DFT results

C4CaO4 (space group I41/amd)
functional: r²SCAN
volume of the unit cell (36 atoms): 486.0 Å³
volume per atom: 13.50 Å³

ZnAlGaSeTe3 (space group P1)
functional: vdW-DF2
volume of the unit cell (Z = 1): 230.7 Å³

CaCu3O12Si4 (space group Im-3)
functional: B3LYP
volume of the unit cell: 340.7 Å³
number of formula units Z: 2

wurtzite AlAs
functional: DFT-LDA
volume of the unit cell (Z = 2): 89.50 Å³

Co4Ge4Nb3 (space group Immm)
functional: SevenNet-0 (machine-learned potential)
volume of the unit cell: 311.7 Å³
number of atoms in the cell: 22

Ca2PbSb2 (space group Immm)
functional: r²SCAN
volume of the unit cell: 303.4 Å³
number of atoms in the cell: 10
volume per atom: 30.34 Å³

KB3P4 (space group P-421m)
functional: r2SCAN+rVV10
volume of the unit cell: 248.3 Å³
number of formula units Z: 2
volume per atom: 15.52 Å³

Mo2PbSn3 (space group Fmm2)
functional: BEEF-vdW
volume of the unit cell: 527.2 Å³
number of formula units Z: 4

MoNiTi2 (space group Cmmm)
functional: HSE
volume of the unit cell (8 atoms): 116.5 Å³

HfTi2Fe3Rh3Ga3 (space group Imm2)
functional: HSE
volume of the unit cell (24 atoms): 322.5 Å³

Ho3Co2Zn4 (space group C2/m)
functional: r²SCAN
volume of the unit cell: 335.0 Å³
number of atoms in the cell: 18

HgK4P2 (space group R-3m)
functional: GGA-PBEsol
volume of the unit cell (hexagonal axes): 733.0 Å³
number of atoms in the cell: 21

Cu5Ge (space group R32)
functional: r2SCAN+rVV10
volume of the unit cell (hexagonal axes): 213.5 Å³
number of atoms in the cell: 18
volume per atom: 11.86 Å³

CGe6Si (space group P3m1)
functional: PET-OMat-S (machine-learned potential)
volume of the unit cell (8 atoms): 163.3 Å³

BLa3S6 (space group Cmc21)
functional: r²SCAN
volume of the unit cell: 991.6 Å³
number of atoms in the cell: 40

Cu3NaO2 (space group Ibam)
functional: GGA-PBE
volume of the unit cell (Z = 4): 319.0 Å³

Cu3Zn (space group I4/mmm)
functional: HSE
volume of the unit cell: 99.76 Å³
number of formula units Z: 2

Cu2Se4ZnZr (space group I-4)
functional: r²SCAN
volume of the unit cell: 369.5 Å³
number of atoms in the cell: 16
volume per atom: 23.10 Å³

Be3Fe (space group P63/mmc)
functional: r²SCAN
volume of the unit cell (8 atoms): 68.48 Å³

Cu16Rh4Ta3Ti (space group P-43m)
functional: GGA-PBEsol
volume of the unit cell: 300.7 Å³
number of atoms in the cell: 24

BaP2Si (space group C2/c)
functional: r2SCAN+rVV10
volume of the unit cell (Z = 16): 1570 Å³
volume per atom: 24.53 Å³

TaTiW2 (space group F-43m)
functional: r²SCAN
volume of the unit cell (16 atoms): 261.7 Å³
volume per atom: 16.36 Å³

In2MgSe4 (space group R-3m)
functional: r2SCAN+D3(BJ)
volume of the unit cell (hexagonal axes, 21 atoms): 569.7 Å³

Lu5Si3 (space group P63/mcm)
functional: OFR2
volume of the unit cell (Z = 2): 350.1 Å³